{"formula": "CrNi6Bi", "sg": "P4/mmm", "xc": "DFT-PBEsol", "conventional cell volume (Z = 1) [Å³]": 96.44}
{"formula": "TiTe5", "sg": "Cmcm", "xc": "rVV10", "cell volume (Z = 4) [Å³]": 790.4}
{"formula": "KAlTe2", "sg": "I4/mcm", "xc": "r2SCAN+rVV10", "unit cell volume (16 atoms) [Å³]": 507.4, "volume per atom [Å³]": 31.71}
{"formula": "germanium carbide", "sg": "R-3m", "xc": "GFN1-xTB (tight binding)", "conventional cell volume (hexagonal axes, Z = 6) [Å³]": 155.1, "volume per atom [Å³]": 12.92}
{"formula": "Sr2Au", "sg": "Pnnm", "xc": "OFR2", "volume of the unit cell (6 atoms) [Å³]": 241.2}
{"formula": "Zr2Ta", "sg": "Cm", "xc": "DFT (r2SCAN)", "cell volume [Å³]": 257.6, "number of atoms in the cell": 12}
{"formula": "TlH4Cl", "sg": "C2/m", "xc": "r2SCAN+rVV10", "volume of the unit cell [Å³]": 199.1, "number of atoms in the cell": 12, "volume per atom [Å³]": 16.59}
{"formula": "Na4Ag2SbAs", "sg": "Amm2", "xc": "DFT-PBE", "volume of the unit cell (16 atoms) [Å³]": 402.8}
{"formula": "C54 TiGe2", "sg": "Fddd", "xc": "DFT (r2SCAN)", "volume of the conventional unit cell [Å³]": 380.0, "number of atoms in the cell": 24}
{"formula": "Na6CuGe2", "sg": "R-3m", "xc": "DFT (r2SCAN)", "unit-cell volume (hexagonal axes, Z = 3) [Å³]": 649.9, "volume per atom [Å³]": 24.07}
{"formula": "HfTi2", "sg": "P6/mmm", "xc": "DFT (r2SCAN)", "volume of the conventional unit cell [Å³]": 57.42, "number of formula units Z": 1}
{"formula": "CsBi2F7", "sg": "P63/mmc", "xc": "DFT-PBE", "conventional cell volume [Å³]": 385.0, "number of formula units Z": 2}